Computed values

compound & space group & theory & conventional cell volume [Å³] & number of formula units Z \\
\hline
tetragonal AgHf$_2$ & I4/mmm, No. 139 & PBEsol & 119.5 & 2 \\